Computed values

## TlGa3I4 [Cmmm, no. 65]
r2SCAN+rVV10 results
ΔHf: -0.4 eV per atom

## Hf2CuBi3 [P-4m2, no. 115]
r2SCAN meta-GGA results
ΔHf: -0.1 eV per atom

## InGaAl2Sb4 [P-4m2, no. 115]
PET-MAD-S 1.6 (machine-learned potential) results
ΔHf: -0.2 eV per atom

## C5H4ClNO [Fdd2]
r2SCAN+rVV10 results
ΔHf: -0.2 eV per atom

## In2SbP [P-4m2, no. 115]
r2SCAN meta-GGA results
ΔHf: -0.3 eV per atom

## layered caesium antimony iodide
LAK results
ΔHf: -1.0 eV per atom

## CrMoO3 [R3c, no. 161]
r2SCAN meta-GGA results
ΔHf: -2.1 eV per atom

## nickel monogermanide [P2_13, no. 198]
DFT-LDA results
ΔHf: -0.2 eV per atom